DFT results

Calculations on the strontium scandium thorium oxide SrSc2ThO6 [P4/mmm, No. 123] with r²SCAN yield a ρ of 6.37 g/cm^3, a formation energy with respect to competing phases of 199 meV/atom and a cohesive energy of 6.90 eV/atom.
With r2SCAN+rVV10, we obtain for HgPb2O2I2 [C2/m, No. 12] a ρ of 8.34 g/cm^3, a formation energy with respect to competing phases of -36 meV/atom and a cohesive energy of 3.13 eV/atom.
With r²SCAN, we obtain for Ti3Li5Ge2B5O20 [P1, No. 1] a ρ of 3.18 g/cm^3, a formation energy with respect to competing phases of 49 meV/atom and a cohesive energy of 5.95 eV/atom.
With r²SCAN, we obtain for the zinc nickel iron oxide ZnNi3Fe2O8 [Imm2, No. 44] a ρ of 5.64 g/cm^3, a formation energy with respect to competing phases of 72 meV/atom, a cohesive energy of 4.75 eV/atom and an electronic density of states at the Fermi level N(E_F) of 0.35 per eV per atom.
With r2SCAN+U, we obtain for the zinc iron chromium oxide ZnFe2CrO6 [R3, No. 146] a ρ of 5.40 g/cm^3 and a formation energy with respect to competing phases of 66 meV/atom.
With PBEsol, we obtain for wurtzite BP [P63mc] a ρ of 3.005 g/cm^3, an average nearest-neighbor distance of 1.952 Å, a cell parameter a of 3.180 Å, a c lattice constant of 5.275 Å and a ⟨d_NN⟩ (P site, 4-fold coordination) of 1.957 Å. In experiments on BP (cubic, F-43m), the density is 2.97 g/cm³ (theoretical density).
With r²SCAN, we obtain for Cs3BaAsI2 [P-6m2] a ρ of 3.89 g/cm^3, a formation energy with respect to competing phases of 99 meV/atom and a cohesive energy of 2.70 eV/atom.
With PBE, we obtain for the Ta-Pd-Tl compound TaPd6Tl [P-6m2, No. 187] a ρ of 13.10 g/cm^3, a formation energy with respect to competing phases of 59 meV/atom, a cohesive energy of 4.34 eV/atom and an electronic density of states at the Fermi level N(E_F) of 0.45 per eV per atom.